Crystal; Symmetry; Functional; Result
AgCr2O6; P-1; r²SCAN+U; "conventional cell volume 269.1 Å³; number of atoms in the cell 18"
Ta13Sn3; Pmmm; r2SCAN; "unit cell volume 295.8 Å³; number of atoms in the cell 16"
BaLaMnN4; No. 11; r2SCAN; "unit cell volume 236.2 Å³; number of formula units Z 2; volume per atom 16.87 Å³"
NaMnSe2; No. 6; r²SCAN+rVV10; "conventional cell volume (Z = 2) 196.1 Å³; volume per atom 24.51 Å³"